Computed values

crystal; symmetry; theory; result
Mo2WGe2; P4/mbm; HSEsol; "volume of the conventional unit cell 147.1 Å³; number of formula units Z 2; volume per atom 14.71 Å³"
MgHfO3 (magnesium hafnate); #148; PBE; "volume of the conventional unit cell (hexagonal axes, Z = 6) 350.6 Å³; volume per atom 11.69 Å³"
Sc2SbS; #166; PBEsol; "volume of the conventional unit cell (hexagonal axes) 245.3 Å³; number of formula units Z 3; volume per atom 20.44 Å³"
orthorhombic SiP2; Pnma; r2SCAN+rVV10; "volume of the conventional unit cell (Z = 8) 493.4 Å³; volume per atom 20.56 Å³"
Pb2SSe; #166; PBE; "volume of the conventional unit cell (hexagonal axes) 341.1 Å³; number of formula units Z 3; volume per atom 28.42 Å³"
CsRbPdGe2; #187; LDA; "volume of the conventional unit cell 202.6 Å³; number of atoms in the cell 5"
Al2Se3 (aluminum selenide); #109; PBEsol; "volume of the conventional unit cell 543.8 Å³; number of formula units Z 4"
AlB2N2P; #8; r2SCAN+D3(BJ); "volume of the conventional unit cell (24 atoms) 269.7 Å³; volume per atom 11.24 Å³"
SbNO; #24; r2SCAN; "volume of the conventional unit cell 238.8 Å³; number of atoms in the cell 12; volume per atom 19.90 Å³"
Y2TiAlO6; #123; PBE; "volume of the conventional unit cell 110.3 Å³; number of atoms in the cell 10"
K2Te; Fm-3m; r2SCAN+rVV10; "volume of the conventional unit cell (12 atoms) 535.4 Å³; volume per atom 44.62 Å³"
V5MnSi2; #115; PBEsol; "volume of the conventional unit cell 96.79 Å³; number of formula units Z 1; volume per atom 12.10 Å³"